First-principles data

When Na2AlGaTe4 (I-42m) is calculated with WC, the unit-cell volume (16 atoms) is 444.7 Å³.
When orthorhombic CaZrO3 (Pnma) is calculated with r2SCAN, the unit-cell volume (20 atoms) is 258.0 Å³ and the volume per atom is 12.90 Å³.
When Cu<sub>2</sub>InAuSn<sub>2</sub> (P-4m2, no. 115) is calculated with BEEF-vdW, the unit-cell volume (6 atoms) is 130.1 Å³.
When BaPtSn<sub>2</sub> (R-3m, no. 166) is calculated with MACE-MPA-0 (machine-learned potential), the cell volume V (hexagonal axes) is 347.1 Å³ and the number of formula units Z is 3.
When HfTi<sub>3</sub>V<sub>2</sub>Si<sub>4</sub>Ge<sub>2</sub> (Pmm2, no. 25) is calculated with TM, the unit cell volume (12 atoms) is 174.6 Å³ and the volume per atom is 14.55 Å³.
When BaNiSn<sub>3</sub> (I4mm, no. 107) is calculated with r2SCAN+rVV10, the cell volume V (Z = 2) is 252.1 Å³.
When GaCr(BO<sub>3</sub>)<sub>2</sub> (R-3, no. 148) is calculated with r2SCAN, the cell volume V (hexagonal axes, 30 atoms) is 258.3 Å³.
We ran MACE-MPA-0 (machine-learned potential) on CaAuAl<sub>6</sub> (P4/mmm, no. 123) and found that its volume of the unit cell is 160.2 Å³, its number of atoms in the cell is 8 and its volume per atom is 20.03 Å³.
We ran PET-OMAD-S (machine-learned potential) on TiTa<sub>2</sub>Nb<sub>2</sub>N<sub>5</sub> (I4/mmm, no. 139) and found that its cell volume (Z = 2) is 205.4 Å³ and its volume per atom is 10.27 Å³.
When Zr<sub>4</sub>GaSnN<sub>2</sub> (P-6m2, no. 187) is calculated with r2SCAN, the cell volume is 133.5 Å³ and the number of atoms in the cell is 8.
When K2HSI (P21/m) is calculated with TM, the cell volume (10 atoms) is 302.0 Å³ and the volume per atom is 30.20 Å³.
We ran r2SCAN on Th4NiGe8 (Pmm2) and found that its cell volume V is 286.7 Å³ and its number of atoms in the cell is 13.